CaLu2O4 (Pnma) | r²SCAN | linear thermal expansion coefficient α_a at 300 K 18.9 ppm/°C | coefficient of linear thermal expansion (CLTE) parallel to b at 300 K 8.6 ppm/°C | coefficient of thermal expansion (CTE) in the c direction at 300 K 6.4 ppm/°C
chalcopyrite AgAlS2 | r²SCAN | linear thermal expansion coefficient α_a at 300 K 12.9 ppm/°C | coefficient of linear thermal expansion (CLTE) parallel to b at 300 K 12.9 ppm/°C | coefficient of thermal expansion (CTE) in the c direction at 300 K -5.8 ppm/°C